Zn2NBr (space group I-42d)
functional: r²SCAN
density: 5.28 g cm⁻³
formation energy with respect to competing phases: 18 meV/atom
atomization energy per atom: 2.76 eV/atom

LiZrPdAl (space group F-43m)
functional: r2SCAN+rVV10
density: 6.08 g cm⁻³
formation energy with respect to competing phases: -62 meV/atom
atomization energy per atom: 4.61 eV/atom

LuMn2B2 (space group I4/mmm)
functional: r²SCAN
density: 8.70 g cm⁻³
atomization energy per atom: 5.08 eV/atom
density of states at the Fermi energy: 0.401 per eV per atom

Th3P4-type Gd3S4
functional: r²SCAN
density: 6.72 g cm⁻³
formation energy with respect to competing phases: 55 meV/atom
atomization energy per atom: 5.69 eV/atom
density of states at the Fermi energy: 0.83 per eV per atom

PbF3 (space group Cmme)
functional: r2SCAN+rVV10
density: 7.70 g cm⁻³
atomization energy per atom: 3.79 eV/atom

KCuSe (space group P6_3/mmc)
functional: r²SCAN
density: 4.18 g cm⁻³
formation energy with respect to competing phases: 13 meV/atom
atomization energy per atom: 3.23 eV/atom

TiNBr (titanium nitride bromide) (space group Pmmn)
functional: PBE
density: 3.71 g cm⁻³
formation energy with respect to competing phases: -15 meV/atom
atomization energy per atom: 5.37 eV/atom

NaGeVO5 (space group Cc)
functional: r²SCAN
density: 3.96 g cm⁻³
formation energy with respect to competing phases: 59 meV/atom
atomization energy per atom: 5.17 eV/atom

ThPtP (space group I4_1md)
functional: PBEsol
density: 12.71 g cm⁻³
density of states at the Fermi energy: 0.68 per eV per atom

Lu3O3(BO3) (space group P2_1/m)
functional: PBE
density: 8.05 g cm⁻³
formation energy with respect to competing phases: 44 meV/atom
atomization energy per atom: 6.99 eV/atom

VIBr2 (space group Cmcm)
functional: r2SCAN+rVV10
density: 4.58 g cm⁻³
formation energy with respect to competing phases: 24 meV/atom
atomization energy per atom: 3.32 eV/atom

PtF4 (space group Cmce)
functional: r2SCAN+rVV10
density: 7.71 g cm⁻³
formation energy with respect to competing phases: 72 meV/atom
atomization energy per atom: 3.32 eV/atom
measured: PtF4 (Fdd2): density 7.08 g/cm³